Computed values

Pa₂OsSi₂ (Immm) by r²SCAN -> imaginary part of the interband dielectric function at 3 eV 15, imaginary part of the interband dielectric function at 5 eV 10